First-principles data

orthorhombic W3BC3 (Imm2, orthorhombic), on the lattice of V3BC3 | PBEsol | computed electronic band gap: 0.00 eV
tetragonal TiVAl2 (I4/mmm, tetragonal), (100) surface, 5.8 Å film | r²SCAN+D3(BJ)-ATM (remark: doubtful) | computed electronic band gap: 0.00 eV
monoclinic CsNaAgBr3 (P2_1/m, monoclinic) | HSE06 | computed electronic band gap: 3.73 eV
rhombohedral Cu3Te2 (R32, rhombohedral), on the lattice of Pd3Te2 | HISS | computed electronic band gap: 0.00 eV
K3Dy2TmSe6 (C2/m) | HSE06 (remark: 4f levels left out) | computed electronic band gap: 2.72 eV
orthorhombic Sc2InN3 (Cmcm, orthorhombic) | r2SCAN | computed electronic band gap: 1.12 eV
orthorhombic ordered Sr0.5Ca0.5Au2 (Immm, orthorhombic) | HSE06 | computed electronic band gap: 0.00 eV
orthorhombic Cs2RbMgCl5 (Immm, orthorhombic) | HSE06 | computed electronic band gap: 5.81 eV